compound  space group  theory  result
Ca4SeTe3  Cmmm  CAM-B3LYP  volume of the conventional unit cell 499.6 Å³; number of formula units Z 2
Cs2TaOI5  I4mm  LDA  volume of the conventional unit cell 665.3 Å³; number of formula units Z 2; volume per atom 36.96 Å³
Rb2NaLuBr6  Fm-3m  r2SCAN+rVV10  volume of the conventional unit cell 1344 Å³; number of atoms in the cell 40
KAg2AsO4  I-42m  PBE  volume of the conventional unit cell (16 atoms) 258.2 Å³
LaGe3  Pm-3m  r2SCAN  volume of the conventional unit cell (4 atoms) 87.50 Å³
TlCuHfSe3  Cmcm  r2SCAN  volume of the conventional unit cell 572.0 Å³; number of atoms in the cell 24
Li4InVO6  Cm  PET-OMat-S (machine-learned potential)  volume of the conventional unit cell (24 atoms) 290.0 Å³; volume per atom 12.08 Å³
Lu5Sn3O  P63/mcm  r2SCAN+rVV10  volume of the conventional unit cell (18 atoms) 396.9 Å³
ZrV6Mn2  C2/m  SevenNet-l3i5 (machine-learned potential)  volume of the conventional unit cell 248.4 Å³; number of formula units Z 2
L12 Pd3Fe  -  PBEsol  volume of the conventional unit cell (4 atoms) 55.97 Å³; volume per atom 13.99 Å³
CsLiWO4  I-4  PBE  volume of the conventional unit cell (14 atoms) 301.4 Å³; volume per atom 21.53 Å³
CdZnS2  Pmc2_1  r2SCAN+rVV10  volume of the conventional unit cell 176.1 Å³; number of formula units Z 2